{"compound": "hexagonal SnSiO4", "space_group": "#187", "method": "PET-OMat-S (machine-learned potential)", "unit cell volume [Å³]": 273.1, "number of formula units Z": 2, "volume per atom [Å³]": 22.76}
{"compound": "RbF5", "space_group": "I41/amd", "method": "GGA-PBEsol", "unit cell volume (Z = 4) [Å³]": 400.8}
{"compound": "low cristobalite (silicon(IV) oxide)", "method": "rigid-ion Morse (force field)", "unit cell volume [Å³]": 159.4, "number of atoms in the cell": 12}
{"compound": "SrCu2SiAs", "space_group": "I4mm", "method": "r²SCAN", "unit cell volume (Z = 2) [Å³]": 178.7, "volume per atom [Å³]": 17.87}
{"compound": "orthorhombic GaAl2P2Sb", "space_group": "#44", "method": "r²SCAN", "unit cell volume [Å³]": 276.9, "number of atoms in the cell": 12}
{"compound": "hexagonal Ga2Se3 (gallium sesquiselenide)", "space_group": "#178", "method": "GGA-PBEsol", "unit cell volume (Z = 6) [Å³]": 741.5}
{"compound": "rhombohedral CsICl2 (cesium dichloroiodate)", "space_group": "#166", "method": "r²SCAN", "unit cell volume (hexagonal axes, Z = 3) [Å³]": 435.2}
{"compound": "rhombohedral Na4FeIn3O8", "space_group": "#166", "method": "r2SCAN+U", "unit cell volume (hexagonal axes) [Å³]": 573.6, "number of atoms in the cell": 48}
{"compound": "BaZrIr6Si4", "space_group": "P6/mmm", "method": "GGA-PBE", "unit cell volume (Z = 1) [Å³]": 201.7}
{"compound": "tetragonal ordered In0.25Ga0.75As0.5Sb0.5", "space_group": "#115", "method": "r²SCAN", "unit cell volume (8 atoms) [Å³]": 217.5, "volume per atom [Å³]": 27.19}
{"compound": "CuSe", "space_group": "P42/mmc", "method": "PET-OMAD-S (machine-learned potential)", "unit cell volume (Z = 2) [Å³]": 80.59}
{"compound": "tetragonal CoPdPt2Ge2Si2", "space_group": "#107", "method": "GGA-PBEsol", "unit cell volume (16 atoms) [Å³]": 226.1}
{"compound": "rhombohedral RbNi3Pt2Al4", "space_group": "#166", "method": "r²SCAN", "unit cell volume (hexagonal axes, 30 atoms) [Å³]": 513.0}
{"compound": "tetragonal Ca2MgAg4Al3", "space_group": "#115", "method": "GGA-PBEsol", "unit cell volume [Å³]": 208.8, "number of formula units Z": 1}
{"compound": "rhombohedral Ga2Al3P2As3", "space_group": "#160", "method": "PET-MAD-S 1.6 (machine-learned potential)", "unit cell volume (hexagonal axes) [Å³]": 655.7, "number of formula units Z": 3}
{"compound": "Heusler ZrCu2Al", "space_group": "Fm-3m", "method": "SCAN", "unit cell volume [Å³]": 236.6, "number of formula units Z": 4}